Calculated properties

WC gives L12 Fe$_3$Ge a volume of the unit cell of 46.72 Å³ and a number of formula units Z of 1.
DFT-PBEsol predicts that Cu$_2$MnSnTe$_4$ (I$\bar{4}$2m, no. 121) has a cell volume V (Z = 2) of 450.7 Å³.
PET-OMAD-S (machine-learned potential) predicts that Sn$_5$Ge$_7$Si$_4$ (P3m1, no. 156) has a volume of the unit cell of 406.9 Å³ and a number of formula units Z of 1.
DFT-r2SCAN predicts that Sn$_3$GeO$_8$ (Cmmm, no. 65) has a volume of the unit cell of 273.1 Å³ and a number of formula units Z of 2.
r2SCAN+D3 predicts that ThMn12-type TiBe$_{12}$ has a conventional cell volume of 216.6 Å³ and a number of formula units Z of 2.
DFT-PBE predicts that Nb$_4$AsP$_3$ (P1, no. 1) has a unit cell volume of 262.2 Å³, a number of atoms in the cell of 16 and a volume per atom of 16.39 Å³.
rev-vdW-DF2 predicts that CoAuSb$_4$ (C2/m, no. 12) has a cell volume V of 274.4 Å³ and a number of formula units Z of 2.
DFT-r2SCAN gives V$_5$Ni (P$\bar{1}$, no. 2) a unit cell volume (6 atoms) of 76.38 Å³.
PET-MAD-S 1.6 (machine-learned potential) gives TaPd$_3$ (P2$_1$/m, no. 11) a volume of the unit cell of 243.4 Å³ and a number of formula units Z of 4.
DFT-PBEsol gives Li$_4$SnSiP$_4$ (Amm2, no. 38) a cell volume V (20 atoms) of 360.5 Å³.
DFT-r2SCAN gives CaCu2SnSe4 (I-4) a unit cell volume of 413.9 Å³, a number of formula units Z of 2 and a volume per atom of 25.87 Å³.
DFT-PBEsol predicts that Mg$_3$NH$_3$ (Pm$\bar{3}$m, no. 221) has a unit-cell volume of 73.53 Å³ and a number of atoms in the cell of 7.